Computed values

Task: estimate the r²SCAN result for TiGe2 on InGaP2(110).
Answer: energy per unit interface area 0.54 J m⁻²

Q: What does r²SCAN give for Ta on GaN(0001)?
A: The energy per unit interface area is -0.38 J m⁻².

Task: estimate the r²SCAN result for ScAg4 on ZnO(0001).
Answer: energy per unit interface area -1.95 J m⁻²

Q: What does r²SCAN give for the V3Pt/AlGaN2(10-10) interface?
A: The energy per unit interface area is 1.36 J m⁻².

Task: estimate the r²SCAN result for the Ca2In/InP(100) interface.
Answer: energy per unit interface area -1.12 J m⁻²

Task: estimate the r²SCAN result for the Bi/InAlP2(110) interface.
Answer: energy per unit interface area 0.62 J m⁻²

Q: What does r²SCAN give for the ScPd/Si(111) interface?
A: The energy per unit interface area is 0.07 J m⁻².

Task: estimate the r²SCAN result for the LaS/SiGe(100) interface.
Answer: energy per unit interface area 0.50 J m⁻²